Calculated properties

According to r2SCAN+rVV10, ScInF6 (space group P2/c) has a unit-cell volume of 223.2 Å³ and a number of atoms in the cell of 16. At the HSE level, Mg2PbCl6 (magnesium lead chloride) (space group P-31m) shows a unit-cell volume (Z = 1) of 228.6 Å³ and a volume per atom of 25.40 Å³. According to r2SCAN+rVV10, Hf2MoO7 (space group P21/c) has a unit-cell volume (40 atoms) of 466.4 Å³ and a volume per atom of 11.66 Å³. According to LDA, CsSnFBr2 (space group P21/m) has a unit-cell volume of 281.1 Å³, a number of formula units Z of 2 and a volume per atom of 28.11 Å³.